Computed values

monoclinic INi2Te4 (C2/m)
functional: r²SCAN+rVV10
unit-cell volume (28 atoms): 730.8 Å³

tetragonal AsCuHfSi (P4/nmm)
functional: r2SCAN
unit-cell volume (Z = 2): 126.9 Å³

monoclinic CeK3P2S8 (P21/c)
functional: r2SCAN
unit-cell volume: 1503 Å³
number of formula units Z: 4

orthorhombic BrCl2Rb (Cccm)
functional: r2SCAN
unit-cell volume (Z = 4): 590.1 Å³

rhombohedral Cd3MnSe4 (R3m)
functional: HSE12s
remark: not the ground state
unit-cell volume (hexagonal axes): 679.8 Å³
number of atoms in the cell: 24

tetragonal AmAs2Cs2O8 (I41/amd)
functional: r2SCAN
unit-cell volume (52 atoms): 957.8 Å³

scheelite-type barium tungstate (I41/a)
functional: r2SCAN
unit-cell volume: 404.6 Å³
number of atoms in the cell: 24
volume per atom: 16.86 Å³

orthorhombic Cr3MgN4 (Cmmm)
functional: r2SCAN
unit-cell volume (Z = 2): 143.2 Å³

orthorhombic germanium carbide (GeC) (Ama2)
functional: rev-vdW-DF2
unit-cell volume: 267.8 Å³
number of formula units Z: 8
volume per atom: 16.74 Å³

rhombohedral MgO8Sn7 (R3m)
functional: vdW-DF-C09
unit-cell volume (hexagonal axes): 870.2 Å³
number of formula units Z: 3

CrB (P63/mmc)
functional: PBEsol
unit-cell volume: 35.67 Å³
number of atoms in the cell: 4

monoclinic ClF3H2Li6 (Cm)
functional: r2SCAN
unit-cell volume (Z = 2): 236.0 Å³
volume per atom: 9.834 Å³

pekovite (B2O8Si2Sr)
functional: r2SCAN
unit-cell volume (Z = 4): 578.2 Å³

orthorhombic Cr6Ge6Ho (Amm2)
functional: r2SCAN
unit-cell volume (26 atoms): 408.2 Å³

monoclinic AgAl3Cu2O6 (C2/m)
functional: PET-OMAD-S (machine-learned potential)
unit-cell volume (Z = 2): 246.3 Å³

monoclinic Co2MgO6Sr3 (C2)
functional: r2SCAN
remark: not the ground state
unit-cell volume (Z = 2): 363.7 Å³